| Formula | Space group | Theory | Result |
|---|---|---|---|
| HgBiO2Cl | Pnma | r²SCAN+rVV10 | volume of the unit cell 411.0 Å³; number of atoms in the cell 20; volume per atom 20.55 Å³ |
| Ta4BeB3 (tantalum beryllium boride) | Amm2 | r²SCAN | cell volume V 185.3 Å³; number of formula units Z 2; volume per atom 11.58 Å³ |
| Sb2Se2S | Pnma | r²SCAN+rVV10 | unit cell volume 543.2 Å³; number of formula units Z 4 |
| K3NiO2 | P42/mnm | r²SCAN | unit-cell volume (12 atoms) 252.4 Å³ |
| CsCN | Pmmn | GGA-PBEsol | unit cell volume (Z = 2) 181.5 Å³ |
| Li2CoMnF7 (lithium cobalt manganese fluoride) | C2/m | PBE+U | unit cell volume 535.0 Å³; number of formula units Z 4 |
| Ga5PAs4 | I-4m2 | GFN1-xTB (tight binding) | unit cell volume 473.9 Å³; number of formula units Z 2 |
| CuNd2SbO7 | Imma | r²SCAN+U | unit cell volume 566.3 Å³; number of atoms in the cell 44 |
| O3-CoNaO2 | - | PET-OMat-S (machine-learned potential) | unit cell volume (hexagonal axes) 115.4 Å³; number of formula units Z 3 |
| Co-Ni compound CoNi7 | Fm-3m | SevenNet-0 (machine-learned potential) | unit cell volume 347.1 Å³; number of formula units Z 4 |
| Sn3Ge5 | P3m1 | MS2 | cell volume V 217.6 Å³; number of formula units Z 1 |
| Rb2MoCl4Br2 | I4/mmm | HISS | volume of the conventional unit cell (Z = 2) 557.5 Å³; volume per atom 30.97 Å³ |
| BaCaHf2O6 | Amm2 | SevenNet-0 (machine-learned potential) | cell volume (20 atoms) 286.4 Å³; volume per atom 14.32 Å³ |
| Ba4RhRe2O12 | R3m | r²SCAN | cell volume V (hexagonal axes) 816.2 Å³; number of formula units Z 3 |
| MoMgCaBaO6 | F-43m | GGA-PBEsol | unit-cell volume 495.6 Å³; number of formula units Z 4 |
| In4TeSe2S | P3m1 | LDA | conventional cell volume 225.6 Å³; number of formula units Z 1; volume per atom 28.20 Å³ |
| zinc-blende BiGa | F-43m | GGA-PBEsol | volume of the unit cell (Z = 4) 253.6 Å³; volume per atom 31.69 Å³ |
| Ba2Ni2O5 (barium nickel oxide) | Aea2 | r²SCAN+U | unit cell volume 670.7 Å³; number of formula units Z 4 |
| Ca3CuVO6 (calcium copper vanadium oxide) | C2/c | PBE+U | conventional cell volume 543.0 Å³; number of formula units Z 4 |
| Na2La2SnGe | Pmm2 | r²SCAN | unit cell volume (18 atoms) 516.2 Å³ |
| AgGaMo2O8 | C2/c | r²SCAN | cell volume 552.0 Å³; number of formula units Z 4 |
| CaMnF3 (calcium manganese fluoride) | Pm-3m | r²SCAN+U | conventional cell volume (5 atoms) 85.85 Å³; volume per atom 17.17 Å³ |
| PbAg2S2 (lead silver sulfide) | I41/amd | SevenNet-0 (machine-learned potential) | volume of the conventional unit cell (Z = 4) 485.3 Å³ |
| Y-Zn-Al compound Y3ZnAl2 | P4/mmm | HSE | volume of the conventional unit cell 139.3 Å³; number of formula units Z 1 |
| V-W compound VW3 | Cmmm | AM05 | volume of the unit cell (Z = 2) 120.7 Å³; volume per atom 15.09 Å³ |
| Sn2Ti2Te3SSe4 | P1 | GGA-PBEsol | conventional cell volume 362.2 Å³; number of formula units Z 1; volume per atom 30.19 Å³ |
| CoP (cobalt phosphide) | P-6m2 | GGA-PBEsol | unit cell volume (2 atoms) 23.40 Å³ |
| Zr-Fe-Al compound Zr2Fe3Al | P63/mmc | r²SCAN | unit-cell volume 183.4 Å³; number of atoms in the cell 12 |
| Ti-Rh-Pd compound Ti4RhPd | P4/mmm | r²SCAN | conventional cell volume (Z = 1) 93.42 Å³; volume per atom 15.57 Å³ |
| CuMg2AlSe4 (copper magnesium aluminum selenide) | I-42m | r²SCANh | conventional cell volume (Z = 2) 381.4 Å³ |
| LaMg2Ni7B2 (lanthanum magnesium nickel boride) | R-3m | r²SCAN | unit cell volume (hexagonal axes, Z = 3) 454.3 Å³ |
| Pd-In-Sn compound Pd3In2Sn3 | R-3m | LDA | unit cell volume (hexagonal axes, Z = 3) 465.1 Å³ |